First-principles data

According to r²SCAN, WReCo2Si2 in Imm2 has a density of 12.80 g cm⁻³, a cohesive energy per atom of 6.04 eV atom⁻¹ and a density of states at the Fermi energy of 0.53 per eV per atom.